Calculated properties

hybrid DFT (HSE06) gives Cu2B2SSe3 (space group Pc) a unit-cell volume (16 atoms) of 259.0 Å³.
SOGGA gives Ta2 Ti1 W4 (space group R-3m) a unit-cell volume (hexagonal axes, Z = 3) of 337.8 Å³.
rigid-ion Morse (force field) predicts that O2 Sn1 (space group Fd-3m) has a unit-cell volume (24 atoms) of 695.5 Å³.
DFT (PBEsol) gives Hf3 S8 Sn1 (space group P2) a unit-cell volume of 258.4 Å³ and a number of formula units Z of 1.
DFT (PBE) predicts that PtNi3Ti2Si2 (space group Pm) has a unit-cell volume (Z = 1) of 105.6 Å³.
r2SCAN+U+rVV10 predicts that C6H12K2MnN8O16 (space group P-1) has a unit-cell volume (Z = 1) of 460.8 Å³.
optPBE-vdW gives Ga1 N1 Sr2 Ti1 (space group P4/mmm) a unit-cell volume of 119.8 Å³ and a number of atoms in the cell of 5.
DFT (LDA) gives Co1 Fe3 Mn1 Ni1 (space group P4mm) a unit-cell volume of 59.38 Å³, a number of atoms in the cell of 6 and a volume per atom of 9.897 Å³.
MACE-MPA-0 (machine-learned potential) gives nickeline (NiAs) (space group P63/mmc) a unit-cell volume of 58.47 Å³ and a number of formula units Z of 2.
DFT (PBEsol) gives Mg1 O6 Sn2 Zn1 (space group Imm2) a unit-cell volume of 333.9 Å³ and a number of formula units Z of 2.
hybrid DFT (HSE06) gives In1 Sc1 Se2 (space group Amm2) a unit-cell volume of 182.7 Å³, a number of atoms in the cell of 8 and a volume per atom of 22.84 Å³.
mBEEF predicts that As2 B5 P1 Sb2 (space group Imm2) has a unit-cell volume of 296.5 Å³, a number of formula units Z of 2 and a volume per atom of 14.82 Å³.